1. Zn₃Co (P6₃/mmc, no. 194): r²SCAN mean atoms-in-molecules (AIM) basin volume for Co 12.9 Å^3, mean atoms-in-molecules (AIM) basin volume for Zn 12.8 Å^3